Within r²SCAN, Ca2PdGa7 (#115) is found to have a density of 5.80 g/cm3.

Within r²SCAN, LiSc2O3 (Cmmm) is found to have a density of 3.94 g/cm3, an E_compound − E_competing phases of 26 meV/atom, an energy of cohesion of 6.24 eV/atom and a D(E_F) of 0.21 per eV per atom.

Within r²SCAN, nitinol austenite is found to have a density of 6.63 g/cm3, an energy of cohesion of 5.00 eV/atom and a D(E_F) of 1.228 per eV per atom. When it is measured, the density is 6.45 g/cm³ (high-temperature phase, Nitinol, near-equiatomic).

a-Ti26.7Pb9.9O63.4 was studied in r2SCAN+rVV10 (remark: a learned potential made the glass), where its density equals 5.51 g/cm3.

Within r2SCAN+rVV10, a-Al16.2Ti7.6Zr7.6Hf4.7O64 (remark: a learned potential made the glass) is found to have a density of 4.915 g/cm3, an elastic modulus (E) of 149.504 GPa, an average cation coordination number of 5.523, a mean nearest-neighbour bond distance of 1.968 angstrom and a formation energy per atom of -3.413 eV/atom.

Within r²SCAN, AgZn3Ga4 (C2/m) is found to have a density of 7.23 g/cm3.

amorphous La50Zr50 oxynitride with 25% N was studied in r2SCAN+rVV10 (remark: a learned potential made the glass), where its density equals 5.83 g/cm3.

InB3P2Sb2 (#5) was studied in r²SCAN, where its density equals 5.293 g/cm3, its mean NN distance equals 2.137 angstrom, its unit cell dimension a equals 11.36 angstrom, its b-axis length equals 5.247 angstrom, its cell parameter along the c axis equals 5.285 angstrom and its cell angle beta (conventional cell) equals 115.6 deg.

Within r²SCAN, K2Zn7Po4 (#10) (no spin) is found to have a density of 6.29 g/cm3, an energy of cohesion of 1.81 eV/atom and a D(E_F) of 0.285 per eV per atom.

NaBa6In2O6 (#139) was studied in r²SCAN, where its density equals 5.73 g/cm3, its E_compound − E_competing phases equals 60 meV/atom, its energy of cohesion equals 4.54 eV/atom and its D(E_F) equals 0.10 per eV per atom.

PbAuInO5 (#33) was studied in r2SCAN+rVV10, where its density equals 10.31 g/cm3, its E_compound − E_competing phases equals 54 meV/atom, its energy of cohesion equals 3.99 eV/atom and its D(E_F) equals 0.07 per eV per atom.

amorphous In63Zn37 oxide was studied in r2SCAN+rVV10 (remark: a learned potential made the glass), where its density equals 6.551 g/cm3, its elastic modulus (E) equals 104.742 GPa, its average cation coordination number equals 5.123, its mean nearest-neighbour bond distance equals 2.112 angstrom and its formation energy per atom equals -1.700 eV/atom.

BiAsSe2 (R-3m) was studied in GGA-PBEsol, where its density equals 7.03 g/cm3, its E_compound − E_competing phases equals 212 meV/atom and its D(E_F) equals 0.23 per eV per atom.

Within r2SCAN+rVV10, La4Mg3Ni2 (#10) is found to have a density of 5.16 g/cm3, an E_compound − E_competing phases of 4 meV/atom, an energy of cohesion of 3.76 eV/atom and a D(E_F) of 0.94 per eV per atom.

Within r2SCAN+rVV10, a-GeSbSe (atomic ratio Ge:Sb:Se = 16:24:60) (remark: a learned potential made the glass) is found to have a density of 4.819 g/cm3, an elastic modulus (E) of 17.054 GPa, an average coordination number Z of 2.600, a mean nearest-neighbour bond distance of 2.531 angstrom and a formation energy per atom of -0.185 eV/atom.

Within r²SCAN, WFe2Be (Fm-3m) is found to have a density of 10.79 g/cm3, an E_compound − E_competing phases of 225 meV/atom, an energy of cohesion of 5.17 eV/atom and a D(E_F) of 0.34 per eV per atom.